Formula  Symmetry  Method  Film's extinction coefficient k at 248 nm  Film's refractive index n at 248 nm
CsRbZn2MnTe4  Ima2, orthorhombic  r²SCAN+rVV10 with the gap of HSE06, with independent particles  1.50  2.81
Zr5Ta2Nb5O5N15  Cm, monoclinic  r²SCAN with the gap of HSE06, with independent particles  1.58  2.86
Cs2V5O13  I4mm  r²SCAN with the gap of HSE06, with independent particles  0.27  2.48
TiTe5  Cmcm, orthorhombic  r²SCAN+D4, with independent particles  1.85  1.34
Cu2MnTe3  Imm2, orthorhombic  r²SCAN, with independent particles  1.74  2.71